Calculated properties

Calculations on V2RuSi (Ama2) (spin-orbit: if heavy) with isotropic Eliashberg theory in r2SCAN yield a superconducting critical temperature Tc (isotropic Migdal–Eliashberg, r2SCAN, with any spin–orbit coupling correction) of 0.4 K.
Calculations on Sc2RhAl (Fm-3m) (spin-orbit: if heavy) with isotropic Eliashberg theory in r2SCAN yield a superconducting critical temperature Tc (isotropic Migdal–Eliashberg, r2SCAN, with any spin–orbit coupling correction) of 0.1 K.